Computed values

With DFT-r2SCAN, we obtain for KBa2WO5(OH) in No. 1 a magnetic moment of 0.00 μB/formula unit.

Calculations on 2H-BaMnO3 in No. 194 with DFT-PBE yield a total spin moment of 0.00 μB/formula unit.

Calculations on lanthanum titanium cobalt sulfide (La2TiCoS6) in No. 225 with DFT-PBE (remark: another spin order may be lower) yield a net moment of 0.83 μB/formula unit.

Calculations on L10 MnAl with DFT-r2SCAN yield a total spin moment per formula unit of 0.00 μB.

Calculations on MoReTe4 in P-6m2 with r²SCAN+rVV10 (remark: another spin order may be lower) yield a total magnetic moment of 0.98 μB per formula unit.

With r²SCAN+rVV10, we obtain for hafnium tungsten oxide (Hf2WO7) in No. 14 a magnetic moment per formula unit of 0.00 μB.

With DFT-PBE, we obtain for spinel CdFe2O4 in Fd-3m (remark: in its own antiferromagnetic order) a magnetic moment of 0.00 μB/formula unit.

Calculations on magnesium chromium bromide (MgCrBr6) in No. 148 with PBEsol+SOC (remark: another spin order may be lower) yield a total spin moment per formula unit of 2.06 μB.

With DFT-HSE06, we obtain for antiperovskite Co3ZnC (remark: other calculations of this phase find no net moment) a magnetic moment per formula unit of 5.67 μB.

Calculations on the Mn-Os compound MnOs3 in No. 47 with DFT-r2SCAN yield a total spin moment of 0.00 μB/formula unit.

With r²SCAN+rVV10, we obtain for Si4As2Te3 in No. 147 a magnetic moment of 0.00 μB per formula unit.

Calculations on tantalum niobium sulfide (TaNb4S8) in No. 194 with DFT-r2SCAN yield a total magnetic moment per formula unit of 1.08 μB.